First-principles data

* Pb₂SnNbO₆ (P4/mmm): PBEsol cell volume (10 atoms) 139.8 Å³
* WO2I2 (Imm2): r2SCAN cell volume (Z = 2) 253.0 Å³, volume per atom 25.30 Å³
* W₂Ga₄Ge (P4/mbm): r²SCAN+rVV10 cell volume (14 atoms) 222.0 Å³
* Cs₂CN₂ (Immm): r²SCAN+rVV10 cell volume (10 atoms) 273.8 Å³